diffusion Monte Carlo on cohesion (with LDA's fixed nodes, against r2SCAN+rVV10) predicts that Ca2ZrS4 (calcium zirconium sulfide) (Cmmm, No. 65) has a correction by diffusion Monte Carlo to the cohesive energy of -0.30 eV per atom. diffusion Monte Carlo on cohesion (with LDA's fixed nodes, against r2SCAN+rVV10) predicts that Al2 C2 Mg2 S1 (R-3m, No. 166) has a correction by diffusion Monte Carlo to the cohesive energy of -0.20 eV per atom. diffusion Monte Carlo on cohesion (with LDA's fixed nodes, against r2SCAN+rVV10) predicts that C5HB2N2 (R-3m, No. 166) has a correction by diffusion Monte Carlo to the cohesive energy of -0.04 eV per atom. diffusion Monte Carlo on cohesion (with LDA's fixed nodes, against r2SCAN+rVV10) predicts that Ba1 F1 Na1 Te1 (P4/nmm, No. 129) has a correction by diffusion Monte Carlo to the cohesive energy of -0.13 eV per atom.